Calculated properties

Task: estimate the r²SCAN+SOC result for electron carriers in zirconium(IV) molybdate (C2/m, #12).
Answer: highest power factor normalised by the relaxation time at 300 K with a Seebeck coefficient of magnitude no less than 100 microvolts per K 7.2 ×10¹⁰ W/(m K² s)

Q: What does HSE06+SOC give for holes in Bi3ScO6 (R-3)?
A: The peak relaxation-time-normalized power factor at 300 K is 13 ×10¹⁰ W/(m K² s), the peak relaxation-time-normalized power factor at 600 K is 15 ×10¹⁰ W/(m K² s) and the peak relaxation-time-normalized power factor at 900 K is 16 ×10¹⁰ W/(m K² s).

Q: What does r²SCAN+SOC give for holes in Bi4Nb2O11 (P-1, #2) (remark: The holes are so heavy that they may hop rather than move in bands, which the calculation assumes)?
A: The peak relaxation-time-normalized power factor at 300 K is 7.9 ×10¹⁰ W/(m K² s), the peak relaxation-time-normalized power factor at 600 K is 10 ×10¹⁰ W/(m K² s) and the peak relaxation-time-normalized power factor at 900 K is 10 ×10¹⁰ W/(m K² s).

Q: What does r²SCAN+SOC give for holes in BiAlF6 (R-3, #148) (remark: The holes are so heavy that they may hop rather than move in bands, which the calculation assumes)?
A: The peak relaxation-time-normalized power factor at 300 K is 9.5 ×10¹⁰ W/(m K² s), the peak relaxation-time-normalized power factor at 600 K is 9.9 ×10¹⁰ W/(m K² s) and the peak relaxation-time-normalized power factor at 900 K is 8.2 ×10¹⁰ W/(m K² s).

Task: estimate the HSE06+SOC result for holes in Cs3CdH5 (I4/mcm, #140).
Answer: peak relaxation-time-normalized power factor at 300 K 3.6 ×10¹⁰ W/(m K² s), peak relaxation-time-normalized power factor at 600 K 9.7 ×10¹⁰ W/(m K² s) and peak relaxation-time-normalized power factor at 900 K 16 ×10¹⁰ W/(m K² s)

Q: What does HSE06+SOC give for holes in BaBiAlS4 (P2_1/m, #11)?
A: The peak relaxation-time-normalized power factor at 300 K is 21 ×10¹⁰ W/(m K² s) and the peak relaxation-time-normalized power factor at 900 K is 42 ×10¹⁰ W/(m K² s).

Q: What does r²SCAN+SOC give for holes in stannite Ag2CdSnS4 (remark: The undoped crystal's own electrons and holes change the coefficient by 10 μV/K or more up to 10¹⁸ per cm³ at 600 K and up to 10¹⁹ at 900 K, and the second set's often at heavier doping and lower temperature too. Those values, of which some even have their sign reversed, hang on the gap, and on giving electrons and holes the same relaxation time. r2SCAN usually makes a gap too narrow. HSE06 gives these bands a gap of 1.31 eV)?
A: The peak relaxation-time-normalized power factor at 300 K is 13 ×10¹⁰ W/(m K² s), the peak relaxation-time-normalized power factor at 600 K is 39 ×10¹⁰ W/(m K² s) and the peak relaxation-time-normalized power factor at 900 K is 59 ×10¹⁰ W/(m K² s).

Q: What does r²SCAN+SOC give for electrons in CaCuScTe3 (P21/m) (remark: The undoped crystal's own electrons and holes change the coefficient by 10 μV/K or more up to 10¹⁸ per cm³ at 300 K, up to 10¹⁹ at 600 K and up to 10²⁰ at 900 K, and the second set's often at heavier doping and lower temperature too. Those values hang on the gap, and on giving electrons and holes the same relaxation time. r2SCAN usually makes a gap too narrow. HSE06 gives these bands a gap of 0.70 eV)?
A: The peak relaxation-time-normalized power factor at 300 K is 5.6 ×10¹⁰ W/(m K² s), the peak relaxation-time-normalized power factor at 600 K is 11 ×10¹⁰ W/(m K² s) and the peak relaxation-time-normalized power factor at 900 K is 17 ×10¹⁰ W/(m K² s).

Task: estimate the r²SCAN+SOC result for holes in AgGe2BO6 (C2/c, #15) (remark: The holes are so heavy that they may hop rather than move in bands, which the calculation assumes).
Answer: peak relaxation-time-normalized power factor at 300 K 5.2 ×10¹⁰ W/(m K² s), peak relaxation-time-normalized power factor at 600 K 4.7 ×10¹⁰ W/(m K² s) and peak relaxation-time-normalized power factor at 900 K 4.0 ×10¹⁰ W/(m K² s)

Task: estimate the HSE06+SOC result for electron carriers in dialuminum triselenide (Cc, #9).
Answer: peak relaxation-time-normalized power factor at 300 K 15 ×10¹⁰ W/(m K² s), peak relaxation-time-normalized power factor at 600 K 38 ×10¹⁰ W/(m K² s) and peak relaxation-time-normalized power factor at 900 K 58 ×10¹⁰ W/(m K² s)

Task: estimate the HSE06+SOC result for electron carriers in silver metaniobate (Cmcm, #63).
Answer: highest power factor normalised by the relaxation time at 300 K with a Seebeck coefficient of magnitude no less than 100 microvolts per K 21 ×10¹⁰ W/(m K² s)

Q: What does r²SCAN+SOC give for holes in ilmenite silver bismuthate (remark: The undoped crystal's own electrons and holes change the coefficient by 10 μV/K or more up to 10²¹ per cm³ at 300 K, up to 10²¹ at 600 K and up to 10²¹ at 900 K, and the second set's often at heavier doping and lower temperature too. Those values, of which some even have their sign reversed, hang on the overlap, and on giving electrons and holes the same relaxation time. r2SCAN can close a real gap. HSE06 gives these bands no gap)?
A: The peak relaxation-time-normalized power factor at 300 K is 4.1 ×10¹⁰ W/(m K² s).